Ba$_2$SrLaSe$_4$ (barium strontium lanthanum selenide) (P2/m, monoclinic) by r2SCAN+rVV10 => ε$_2$^inter(0.5 eV) 0.12, ε$_2$^inter(0.75 eV) 1.5, ε$_2$^inter(1 eV) 0.60, ε$_2$^inter(1.25 eV) 0.62, ε$_2$^inter(1.5 eV) 1.1, ε$_2$^inter(2 eV) 0.35